Calculated properties

1. CsGaSiO4 in P63: self-consistent phonons (a learned potential corrected by r2SCAN, on DFT's structure as the potential relaxed it when warm) anharmonicity measure σ at 300 K from SCPH with an r2SCAN-corrected potential 0.22